| formula | space group | functional | result |
|---|---|---|---|
| Mg-La-In compound MgLa6In | #1 | PBE | unit-cell volume (Z = 1) 270.3 Å³ |
| K4CaTe3 (potassium calcium telluride) | #140 | PBE | conventional cell volume 1169 Å³; number of atoms in the cell 32 |
| MgScIr4 | F-43m | r²SCAN | unit cell volume 396.7 Å³; number of atoms in the cell 24 |
| diruthenium trisilicide | #164 | HSE06 | volume of the unit cell (Z = 1) 68.86 Å³ |